KTa2O4Cl2F (No. 139) by r2SCAN+rVV10 -> average volume per atom 17.1 A^3/atom